{"compound": "MnH10As4O16", "space_group": "#2", "method": "HSE06 hybrid DFT", "calculated band gap [eV]": 3.84}